DFT results

Q: What does r²SCAN+rVV10 with HSE06 band edges give for Ag on Mo's site in 2H-MoS2 (space group P63/mmc) (in the growth that favours it most)?
A: The formation energy with Fermi level at valence band top (charge +1) is 4.25 eV, the formation energy with Fermi level at valence band top (charge 0) is 4.23 eV, the formation energy with Fermi level at valence band top (charge -1) is 4.86 eV, the formation energy with Fermi level at valence band top (charge -2) is 5.98 eV, the formation energy with Fermi level at valence band top (charge -3) is 7.65 eV and the formation energy with Fermi level at valence band top (charge -4) is 9.69 eV.

Q: What does r²SCAN+rVV10 with HSE06 band edges give for antisite S on the Ge sublattice (S_Ge) in Ge2SeS (space group Pmc21) (site 2b at 0.5 0.36 0.25, in the growth that favours it most) (remark: further charges may be stable)?
A: The formation energy with Fermi level at valence band top (charge +2) is 2.28 eV, the formation energy with Fermi level at valence band top (charge +1) is 2.07 eV, the formation energy with Fermi level at valence band top (charge 0) is 2.00 eV and the formation energy with Fermi level at valence band top (charge -2) is 3.32 eV.

Q: What does r²SCAN+rVV10 with HSE06 band edges give for Te vacancy in MgHg3Te4 (space group P-43m) (in the growth that favours it most) (remark: further charges may be stable)?
A: The formation energy with Fermi level at valence band top (charge +2) is 0.59 eV and the formation energy with Fermi level at valence band top (charge 0) is 1.38 eV.

Q: What does r²SCAN+rVV10 with HSE06 band edges give for antisite Ca on the Ga sublattice (Ca_Ga) in Ga2CaSe4 (space group I422) (in the growth that favours it most)?
A: The formation energy with Fermi level at valence band top (charge +3) is 0.95 eV, the formation energy with Fermi level at valence band top (charge +1) is 1.37 eV, the formation energy with Fermi level at valence band top (charge 0) is 1.61 eV and the formation energy with Fermi level at valence band top (charge -1) is 2.86 eV.

Q: What does r²SCAN with HSE06 band edges give for Si on P's site in Ca5P8 (space group C2/m) (site 4i at 0.45 0 0.34, in the growth that favours it most) (remark: further charges may be stable)?
A: The formation energy with Fermi level at valence band top (charge +1) is 0.52 eV and the formation energy with Fermi level at valence band top (charge -1) is 0.87 eV.

Q: What does r²SCAN with HSE06 band edges give for a Sn dopant on a Bi site (Sn_Bi) in Bi2NdO4Br (space group P4/mmm) (in the growth that favours it most)?
A: The formation energy with Fermi level at valence band top (charge 0) is 1.53 eV and the formation energy with Fermi level at valence band top (charge -1) is 3.13 eV.

Task: estimate the r²SCAN+rVV10 with HSE06 band edges result for interstitial Si in h-BN (space group P63/mmc) (in the growth that favours it most).
Answer: formation energy with Fermi level at valence band top (charge +1) 3.90 eV, formation energy with Fermi level at valence band top (charge 0) 6.45 eV, formation energy with Fermi level at valence band top (charge -1) 10.31 eV and formation energy with Fermi level at valence band top (charge -2) 15.12 eV

Task: estimate the r²SCAN with HSE06 band edges result for a Cl dopant on an O site (Cl_O) in Zr3Ba4O10 (space group I4/mmm) (site 4e at 0 0 0.21, in the growth that favours it most) (remark: further charges may be stable).
Answer: formation energy with Fermi level at valence band top (charge +1) -2.49 eV

Task: estimate the r²SCAN with HSE06 band edges result for a Cl dopant on an O site (Cl_O) in LaSb3O9 (space group Cmcm) (site 8f at 0 0.16 0.62, in the growth that favours it most) (remark: further charges may be stable).
Answer: formation energy with Fermi level at valence band top (charge +1) -0.99 eV and formation energy with Fermi level at valence band top (charge -1) 5.64 eV

Q: What does r²SCAN with HSE06 band edges give for a Mg dopant on an Al site (Mg_Al) in AlLiK2P2 (space group Ibam) (in the growth that favours it most) (remark: further charges may be stable)?
A: The formation energy with Fermi level at valence band top (charge 0) is 1.15 eV and the formation energy with Fermi level at valence band top (charge -1) is 1.16 eV.

Task: estimate the r²SCAN with HSE06 band edges result for a B dopant on a Zr site (B_Zr) in ferroelectric orthorhombic ZrO2 (in the growth that favours it most).
Answer: formation energy with Fermi level at valence band top (charge +1) 1.97 eV and formation energy with Fermi level at valence band top (charge -1) 4.30 eV

Q: What does r²SCAN+rVV10 with HSE06 band edges give for In vacancy in ScInTe3 (space group Cmc21) (in the growth that favours it most) (remark: further charges may be stable)?
A: The formation energy with Fermi level at valence band top (charge +3) is 2.23 eV, the formation energy with Fermi level at valence band top (charge +2) is 1.90 eV, the formation energy with Fermi level at valence band top (charge +1) is 1.62 eV, the formation energy with Fermi level at valence band top (charge -1) is 2.07 eV, the formation energy with Fermi level at valence band top (charge -2) is 2.61 eV and the formation energy with Fermi level at valence band top (charge -3) is 3.33 eV.